Calculated properties

compound, space group, method, result
tetragonal CsCuSi2, P42/mmc, r²SCAN, unit cell volume 381.3 Å³; number of formula units Z 2
Rh, Fm-3m, LDA, cell volume V 53.11 Å³; number of atoms in the cell 4
wurtzite zinc monosulfide, -, PET-MAD-S 1.6 (machine-learned potential), unit-cell volume (4 atoms) 78.45 Å³
tetragonal ZrTa2N, P4/nmm, LAK, unit cell volume 127.9 Å³; number of atoms in the cell 8